rock-salt ScSb (space group Fm-3m), element: Sc, temperature: 1800, vacancies: 2
functional: PET-MAD, by classical dynamics
remark: an upper limit
log₁₀ of the scandium self-diffusion coefficient (or its upper limit) from molecular dynamics with a universal machine-learning potential at 1800 K with 2% of Sc sites vacant: -8.24 cm²/s